With DFT (r2SCAN), we obtain for Bi2(SeO4)(TeO3)2 [C2/c, #15] a net moment of 0.00 μB/formula unit. Calculations on NdTa3O9 [P21/m, #11] with DFT (r2SCAN) (remark: 4f moments left out) yield a total magnetic moment of 0.00 μB/formula unit. Calculations on UCo2In [Fm-3m, #225] with DFT-PBEsol (remark: doubtful; another spin order may be lower) yield a net moment of 0.69 μB per formula unit. With DFT-PBEsol, we obtain for CrCu3 [Pm-3m, #221] (remark: not the ground state) a magnetic moment of 4.11 μB per formula unit. Calculations on BaSc2Te4 [Pnma, #62] with DFT (r2SCAN) yield a total magnetic moment of 0.00 μB/formula unit. Calculations on SrPtNi4 [P-6m2, #187] with DFT-PBEsol (remark: another spin order may be lower) yield a total magnetic moment of 1.42 μB per formula unit. With DFT (r2SCAN), we obtain for Fe2NbSn [Fm-3m, #225] a magnetic moment of 0.00 μB/formula unit. With DFT (r2SCAN), we obtain for Sr3Fe2O5 [Immm, #71] (remark: other calculations of this phase find no net moment) a net moment per formula unit of 6.74 μB. With DFT (r2SCAN), we obtain for RbScH2O [P4/mmm, #123] a net magnetic moment per formula unit of 0.00 μB. Calculations on MnFeCoNi [P4mm] with DFT-PBE yield a magnetic moment of 3.75 μB/formula unit. Calculations on Hf3ZnC2Bi [R3m, #160] with DFT (r2SCAN) yield a net moment per formula unit of 0.00 μB. Calculations on Y5Pb3 [P63/mcm, #193] with r2SCANh yield a magnetic moment of 0.00 μB/formula unit. Calculations on ScAsO3 [R3m, #160] with hybrid DFT (HSE06) yield a net moment per formula unit of 0.00 μB. Calculations on La2Co4GeSb3 [P-4m2, #115] with DFT-PBEsol (remark: another spin order may be lower) yield a magnetic moment of 1.47 μB per formula unit. Calculations on kagome FeGe with DFT (r2SCAN) (remark: the magnetic order is undecided) yield a magnetic moment per formula unit of 0.00 μB. Calculations on MnCr4Al [F-43m] with DFT (r2SCAN) (remark: another spin order may be lower) yield a magnetic moment of 1.47 μB/formula unit. With DFT (r2SCAN), we obtain for ScTaGe4 [Amm2] a net moment of 0.00 μB/formula unit. With DFT (r2SCAN), we obtain for Ca2GaPaO6 [P21/c, #14] a total magnetic moment of 0.00 μB per formula unit. With DFT (r2SCAN), we obtain for LaNd63 [Fm-3m, #225] (remark: 4f moments left out) a net moment per formula unit of 0.00 μB. With DFT (r2SCAN), we obtain for Ba6AsH6I3 [R-3m, #166] a total spin moment of 0.00 μB/formula unit. With DFT-PBE, we obtain for LaAlSi [I41md] a total magnetic moment of 0.00 μB/formula unit. With r2SCANh, we obtain for Na2Nb4O11 [P1] a magnetic moment per formula unit of 0.00 μB. With PBEsol+U, we obtain for MnO [I-4m2, #119] a magnetic moment of 0.00 μB per formula unit. Calculations on HfTi2 [P6/mmm] with DFT (r2SCAN) yield a magnetic moment of 0.00 μB per formula unit. With DFT (r2SCAN), we obtain for MnCo2Ga3 [P4/mmm, #123] a net moment per formula unit of 0.00 μB. Calculations on Li9Ag3As4 [I-42m, #121] with r2SCAN+rVV10 yield a total spin moment per formula unit of 0.00 μB. Calculations on TaCo3Ga2 [P-3m1, #164] with DFT-PBEsol yield a net magnetic moment of 1.97 μB per formula unit. With DFT (r2SCAN), we obtain for full-Heusler Co2MnAl a net moment of 4.14 μB/formula unit. With r2SCAN+rVV10, we obtain for RuV2O7 [P21/c, #14] a net moment of 0.00 μB per formula unit. Calculations on MnHfV2O6 [P1, #1] with r2SCAN+U yield a total spin moment of 1.0 μB per formula unit. With r2SCAN+rVV10, we obtain for CoSn2I6 [C2/m, #12] (remark: another spin order may be lower) a total magnetic moment of 3.00 μB per formula unit. Calculations on KSr7V4O16TeI [P1, #1] with HSEsol yield a total magnetic moment of 0.00 μB per formula unit.